- Ba1 F6 Se1 (R$\bar{3}$m, rhombohedral), electron transport: HSE06+SOC maximum power factor divided by relaxation time at room temperature 21 ×10¹⁰ W/(m K² s), maximum power factor divided by relaxation time at 600 K 35 ×10¹⁰ W/(m K² s), maximum power factor divided by relaxation time at 900 K 39 ×10¹⁰ W/(m K² s)
- Bi2 Ni4 Sb2 Zr3 (I$\bar{4}$2m, tetragonal), electron transport: HSE06+SOC (S²σ/τ)_max at room temperature subject to abs(S) ≥ 100 μV/K 9.3 ×10¹⁰ W/(m K² s)
- Mg2 N3 P1 (Cmc2$_{1}$, orthorhombic), electron transport: HSE06+SOC (S²σ/τ)_max at room temperature subject to abs(S) ≥ 100 μV/K 2.6 ×10¹⁰ W/(m K² s), (S²σ/τ)_max at T = 600 K subject to abs(S) ≥ 100 μV/K 37 ×10¹⁰ W/(m K² s)
- Bi2 Cl1 O4 Tm1 (P4/mmm, tetragonal), electron transport: HSE06 maximum power factor divided by relaxation time at room temperature 2.3 ×10¹⁰ W/(m K² s), maximum power factor divided by relaxation time at 600 K 6.4 ×10¹⁰ W/(m K² s), maximum power factor divided by relaxation time at 900 K 12 ×10¹⁰ W/(m K² s)
- Ag2 Mg1 Se4 Sn1 (I$\bar{4}$, tetragonal), electron transport: HSE06+SOC maximum power factor divided by relaxation time at room temperature 1.5 ×10¹⁰ W/(m K² s), maximum power factor divided by relaxation time at 600 K 4.0 ×10¹⁰ W/(m K² s), maximum power factor divided by relaxation time at 900 K 7.6 ×10¹⁰ W/(m K² s)
- orthorhombic Bi$_{4}$Ti$_{3}$O$_{12}$ (Aea2, orthorhombic), electron transport: r2SCAN+SOC maximum power factor divided by relaxation time at room temperature 3.4 ×10¹⁰ W/(m K² s), maximum power factor divided by relaxation time at 600 K 10 ×10¹⁰ W/(m K² s), maximum power factor divided by relaxation time at 900 K 16 ×10¹⁰ W/(m K² s)
- Ca2InN (Cmcm), holes: HSE06+SOC maximum power factor divided by relaxation time at 600 K 5.3 ×10¹⁰ W/(m K² s), maximum power factor divided by relaxation time at 900 K 5.7 ×10¹⁰ W/(m K² s)